* Hg3MgSTe3 in R3m: DFT-PBEsol cell volume (hexagonal axes) 767.4 Å³, number of formula units Z 3
* MoVNbTi in F-43m: DFT-r2SCAN unit cell volume (Z = 4) 259.5 Å³, volume per atom 16.22 Å³
* Ni3LaBa2O7 in Pmmm: PBE+U volume of the unit cell (13 atoms) 185.1 Å³
* SnScBiO5 in Cmc21: r²SCAN+rVV10 volume of the unit cell 474.9 Å³, number of atoms in the cell 32
* SnZrBa2O6 in Fm-3m: DFT-r2SCAN unit cell volume (40 atoms) 579.5 Å³
* Co4MoTi in F-43m: EAM (force field) unit cell volume 313.9 Å³, number of atoms in the cell 24, volume per atom 13.08 Å³
* K2PoF6 in P-31m: DFT-PBEsol unit-cell volume (Z = 1) 175.2 Å³, volume per atom 19.47 Å³
* GaN (gallium nitride) in P-6m2: optB88-vdW volume of the unit cell 55.18 Å³, number of atoms in the cell 4
* Ni2CoV in Cmcm: DFT-r2SCAN unit cell volume 174.2 Å³, number of atoms in the cell 16
* Mg3Ag2Bi in P4/mmm: DFT-r2SCAN cell volume V (Z = 1) 125.9 Å³
* Fe2PtCo in Pmmm: DFT-PBEsol conventional cell volume (Z = 1) 48.68 Å³
* NiLa3 in Pnma: DFT-r2SCAN unit cell volume (Z = 4) 484.3 Å³